First-principles data

Crystal, Space group, Case, Functional, Result
rhombohedral YMg2SbO6, R3, in the YCd2SbO6 lattice, PBEsol, lowest optical-branch frequency at the BZ center (negative for an imaginary mode) 141.8 cm^-1; average electronic part of the relative permittivity 4.016; directionally averaged long-wavelength refractive index 2.004; extraordinary minus ordinary refractive index -0.038
tetragonal ZnGa6SiN8, P-42m, -, r2SCAN, lowest optical-branch frequency at the BZ center (negative for an imaginary mode) 146.7 cm^-1; average κ_L at 300 K 68.52 W/mK; κ_L perpendicular to c at 300 K 69.23 W/mK; c-axis lattice thermal conductivity at 300 K 67.10 W/mK; mean κ_lat of the monoisotopic crystal at T = 300 K 72.67 W/mK
SrCa3Ge2O8, Pm, -, HSE06, lowest optical-branch frequency at the BZ center (negative for an imaginary mode) -71.75 cm^-1
trigonal Ti6O, P-31m, (11-20) plane strained biaxially by +2%, SevenNet-l3i5 (machine-learned potential), lowest optical-branch frequency at the BZ center (negative for an imaginary mode) 125.4 cm^-1
InZrCu4, F-43m, -, HISS, lowest optical-branch frequency at the BZ center (negative for an imaginary mode) 102.0 cm^-1
Hf2S3, R-3m, -, r2SCAN+rVV10, lowest optical-branch frequency at the BZ center (negative for an imaginary mode) 76.29 cm^-1
In3Ga2AsSb4, R3m, on the lattice of In3Al2AsSb4, r2SCAN, lowest optical-branch frequency at the BZ center (negative for an imaginary mode) 28.92 cm^-1
CaZr2Ag2, I4/mmm, -, PBEsol, lowest optical-branch frequency at the BZ center (negative for an imaginary mode) -55.84 cm^-1
tetragonal Ga2GeTe, I-42d, at 4 GPa, HSE06, lowest optical-branch frequency at the BZ center (negative for an imaginary mode) 53.95 cm^-1
monoclinic Y2H2SeS3, Pm, uniaxial [010] strain of +0.75%, PET-OMat-S+D3(BJ) (machine-learned potential), lowest optical-branch frequency at the BZ center (negative for an imaginary mode) 52.29 cm^-1
orthorhombic Ga2S3 (gallium sesquisulfide), Pbcn, -, HSE06, lowest optical-branch frequency at the BZ center (negative for an imaginary mode) 76.41 cm^-1
tetragonal AgCuZnSnTe4, I-4, -, PBEsol, lowest optical-branch frequency at the BZ center (negative for an imaginary mode) 39.30 cm^-1
orthorhombic Cs2PbSb2, Ibam, -, PBEsol, lowest optical-branch frequency at the BZ center (negative for an imaginary mode) 30.03 cm^-1
cubic ZrAgZn2, F-43m, -, HISS, lowest optical-branch frequency at the BZ center (negative for an imaginary mode) 134.8 cm^-1
trigonal BaTa2Se6, P-31m, -, r2SCAN, lowest optical-branch frequency at the BZ center (negative for an imaginary mode) -59.03 cm^-1
orthorhombic Sr4SeS2Te, Pmmm, -, HSE06, lowest optical-branch frequency at the BZ center (negative for an imaginary mode) 54.43 cm^-1
tetragonal Mg4PdAl, I422, -, PET-OMat-S (machine-learned potential), lowest optical-branch frequency at the BZ center (negative for an imaginary mode) 112.7 cm^-1
orthorhombic FeB (iron monoboride), Cmcm, "[100], [001] shear strain component = +6.75%", BEEF-vdW, lowest optical-branch frequency at the BZ center (negative for an imaginary mode) 218.8 cm^-1
tetragonal Ti4Ru, I4/m, in the Zr4Ru lattice, PBEsol, lowest optical-branch frequency at the BZ center (negative for an imaginary mode) 21.17 cm^-1
delta′-niobium mononitride, -, uniaxial [0001] strain of +0.8%, SevenNet-l3i5 (machine-learned potential), lowest optical-branch frequency at the BZ center (negative for an imaginary mode) 157.3 cm^-1
L21 TiCo2Al, -, uniaxial [110] strain of +1%, PBEsol, lowest optical-branch frequency at the BZ center (negative for an imaginary mode) 219.3 cm^-1
orthorhombic CoRh2Zn, Cmmm, in the IrRh2Zn lattice, PBEsol, lowest optical-branch frequency at the BZ center (negative for an imaginary mode) 59.13 cm^-1
trigonal CaSn2, P-3m1, +4.5% axial strain along [11-20] at fixed cross-section, optPBE-vdW, lowest optical-branch frequency at the BZ center (negative for an imaginary mode) 104.7 cm^-1
Sn6SeTe5, C2/m, -, r2SCAN, lowest optical-branch frequency at the BZ center (negative for an imaginary mode) -58.57 cm^-1
orthorhombic InAl2NP2, Imm2, at 4 GPa, r2SCAN, lowest optical-branch frequency at the BZ center (negative for an imaginary mode) 129.4 cm^-1; average κ_L at 300 K 34.04 W/mK; mean κ_lat of the monoisotopic crystal at T = 300 K 34.14 W/mK
tetradymite (Bi2Te2S), -, "[11-20], [0001] shear strain component = +3.6%", rVV10, lowest optical-branch frequency at the BZ center (negative for an imaginary mode) 33.42 cm^-1
tetragonal TiCu4ZnAl2, P4/mmm, -, PBEsol, "lowest optical-branch frequency at the BZ center (negative for an imaginary mode) 96.37 cm^-1; ρ_ab (phonon-limited, 300 K) 15.56 micro-ohm cm; c-axis electron-phonon resistivity at 300 K 19.34 micro-ohm cm; EPC constant λ 0.291; conduction-electron mean free path at 300 K 8.116 nm"
cubic MgPdCuGa, F-43m, -, SG4, lowest optical-branch frequency at the BZ center (negative for an imaginary mode) 111.7 cm^-1
rhombohedral In2SSe2, R-3m, -, LDA, lowest optical-branch frequency at the BZ center (negative for an imaginary mode) -101.5 cm^-1
monoclinic TlGaSSe, C2/m, -, rVV10, lowest optical-branch frequency at the BZ center (negative for an imaginary mode) 30.24 cm^-1
tetragonal CsRbLi2S2, P4mm, -, SevenNet-l3i5 (machine-learned potential), lowest optical-branch frequency at the BZ center (negative for an imaginary mode) 60.38 cm^-1
LaAuO2, R-3m, at 4 GPa, r2SCAN, lowest optical-branch frequency at the BZ center (negative for an imaginary mode) 83.45 cm^-1; average electronic part of the relative permittivity 4.860; directionally averaged long-wavelength refractive index 2.204; extraordinary minus ordinary refractive index -0.042